Calculated properties

| Crystal | Space group | Theory | Result |
|---|---|---|---|
| CuSbSe₂ | No. 160 | PET-OMAD-S (machine-learned potential) | unit cell volume (hexagonal axes) 299.7 Å³; number of formula units Z 3 |
| FeB-type YPt | Pnma | DFT-PBEsol | cell volume 171.1 Å³; number of formula units Z 4 |
| MgCo4Ni8Zn3 | Pm-3m | DFT (r2SCAN) | unit cell volume 184.3 Å³; number of atoms in the cell 16 |
| tetragonal CsTcO₄ | - | DFT (r2SCAN) | cell volume V 511.0 Å³; number of atoms in the cell 24; volume per atom 21.29 Å³ |
| MgCo₂Ni₂B₄ | No. 105 | DFT (r2SCAN) | unit cell volume (Z = 2) 164.5 Å³ |
| C21H14N2O | P21 | r2SCAN+rVV10 | cell volume V 742.5 Å³; number of atoms in the cell 76 |
| 1T-HfS₂ | - | r2SCAN+D3(BJ) | unit cell volume (3 atoms) 67.06 Å³; volume per atom 22.35 Å³ |
| TaNi4 | I4/m | r2SCAN-L | conventional cell volume (10 atoms) 119.4 Å³ |
| S phase (MgCuAl₂) | - | DFT-PBEsol | cell volume V 259.2 Å³; number of atoms in the cell 16 |
| CsKCd₂As₂ | No. 12 | HISS | unit cell volume 390.3 Å³; number of atoms in the cell 12 |
| La3RhCu2In3 | P-62m | DFT (r2SCAN) | unit cell volume (9 atoms) 211.5 Å³ |
| Mg₆Pd₅HfBr₃₆ | No. 150 | DFT (r2SCAN) | conventional cell volume 1432 Å³; number of atoms in the cell 48 |
| Co₅Si₉P | No. 82 | DFT (r2SCAN) | unit-cell volume (30 atoms) 373.2 Å³ |
| MgZrCd | P4/nmm | DFT-PBEsol | unit-cell volume 126.7 Å³; number of formula units Z 2 |
| C₄H₂₀B₄Cl₂P₂O₆ | No. 2 | r2SCAN+D3(BJ) | cell volume V 376.4 Å³; number of atoms in the cell 38 |
| LaYTe₂F₂ | No. 10 | DFT (r2SCAN) | unit cell volume (Z = 2) 319.3 Å³; volume per atom 26.61 Å³ |
| BiInO3 | Cm | rev-vdW-DF2 | unit-cell volume 160.9 Å³; number of formula units Z 2; volume per atom 16.09 Å³ |
| CdSnSTe | No. 8 | DFT (LDA) | cell volume (Z = 4) 473.3 Å³ |
| Sn | Ia-3 | PET-OMat-S (machine-learned potential) | cell volume V (16 atoms) 526.6 Å³ |
| YNi4B4 | P42/nmc | DFT (r2SCAN) | conventional cell volume 176.4 Å³; number of formula units Z 2 |
| Al₅GaN₆ | No. 12 | SevenNet-l3i5 (machine-learned potential) | volume of the unit cell (Z = 2) 206.6 Å³; volume per atom 8.607 Å³ |
| V₂Te₉ | No. 15 | r2SCAN+rVV10 | unit cell volume 1392 Å³; number of atoms in the cell 44 |
| PbThF₈ | No. 81 | r2SCAN+rVV10 | unit-cell volume (10 atoms) 125.3 Å³ |
| PrBiO₃ | No. 156 | DFT (r2SCAN) | unit cell volume (Z = 1) 79.25 Å³ |
| Ba₂BiBr | No. 166 | DFT-PBEsol | cell volume V (hexagonal axes, Z = 3) 499.2 Å³ |
| LiAlS₂ | No. 122 | WC | unit cell volume 318.2 Å³; number of formula units Z 4 |
| wadeite-type Rb₂SnSi₃O₉ | - | DFT (r2SCAN) | unit cell volume 428.1 Å³; number of formula units Z 2 |
| InGeTe₃ | No. 162 | HSE06+D3(BJ) | unit cell volume (10 atoms) 296.6 Å³ |
| GaAlN2 | P3m1 | SevenNet-l3i5 (machine-learned potential) | cell volume V 44.67 Å³; number of formula units Z 1 |
| Sb₂PI | No. 156 | PBE+D3(BJ) | unit cell volume 330.0 Å³; number of formula units Z 3 |
| Cd₅BeSSe₅ | No. 156 | DFT (LDA) | volume of the unit cell (Z = 1) 296.8 Å³ |
| Sr₂ZnS₃ | No. 62 | DFT-PBE | unit cell volume (24 atoms) 576.9 Å³ |